Computed values

Crystal	Space group	Method	Result
fcc Ru	-	DFT-LDA	unit cell volume 52.71 Å³; number of atoms in the cell 4
Zr6O2N	Pnnm	r2SCAN meta-GGA	unit cell volume (18 atoms) 288.2 Å³
RuNi2Si6	P-3m1	DFT (PBEsol)	unit cell volume 122.4 Å³; number of atoms in the cell 9
ordered Sc0.75In0.25N	P6_3/mmc	r2SCAN meta-GGA	unit cell volume (16 atoms) 219.4 Å³
RbNaO8Cl2	R3m	MACE-MPA-0+D3(BJ) (machine-learned potential)	unit cell volume (hexagonal axes) 616.9 Å³; number of atoms in the cell 36
Sb2O3	Fdd2	PET-OMat-S (machine-learned potential)	unit cell volume 1046 Å³; number of formula units Z 8
BaSr2LaO4	Cm	MACE-MPA-0 (machine-learned potential)	unit cell volume (Z = 2) 306.0 Å³
Na2InSn2Cl7	Imm2	r²SCAN+rVV10	unit cell volume (Z = 2) 710.4 Å³
NiTiO3	R3	SevenNet-0 (machine-learned potential)	unit cell volume (hexagonal axes) 628.0 Å³; number of formula units Z 12
SnGe2SeTe2	P3m1	PET-MAD-S 1.6 (machine-learned potential)	unit cell volume (Z = 1) 169.7 Å³; volume per atom 28.28 Å³
SrIrNiZn	R3m	DFT (PBEsol)	unit cell volume (hexagonal axes, 12 atoms) 237.3 Å³
NbWMo	Fmm2	DFT (PBE)	unit cell volume (12 atoms) 198.9 Å³; volume per atom 16.57 Å³
TiB	P4/mmm	DFT (PBE)	unit cell volume 21.29 Å³; number of atoms in the cell 2; volume per atom 10.65 Å³
rhombohedral GeTe	-	DFT-LDA	unit cell volume (hexagonal axes, 6 atoms) 156.5 Å³
GaAlSb2	P3m1	r2SCAN meta-GGA	unit cell volume 116.8 Å³; number of formula units Z 1
AlB3C3	P2_1/c	r2SCAN meta-GGA	unit cell volume 258.2 Å³; number of atoms in the cell 28; volume per atom 9.220 Å³
Sb4N6O	Pnnm	HSE06 hybrid DFT	unit cell volume 469.0 Å³; number of atoms in the cell 22; volume per atom 21.32 Å³
AgCu2Al	F-43m	r2SCAN meta-GGA	unit cell volume 218.4 Å³; number of atoms in the cell 16
K2Tl(CO3)2	C2/m	r2SCAN meta-GGA	unit cell volume 321.2 Å³; number of formula units Z 2
CsNaLa3F11	P1	DFT (PBE)	unit cell volume 290.9 Å³; number of formula units Z 1
NbMo2Si6	C222	HSE12s	unit cell volume 242.7 Å³; number of atoms in the cell 18
Li2PbGeTe4	I-42m	DFT (PBEsol)	unit cell volume 456.6 Å³; number of atoms in the cell 16
Ti2RuAl3	P6_3/mmc	DFT (PBEsol)	unit cell volume 182.8 Å³; number of formula units Z 2
SrO2	Immm	HSE06 hybrid DFT	unit cell volume (6 atoms) 91.35 Å³; volume per atom 15.22 Å³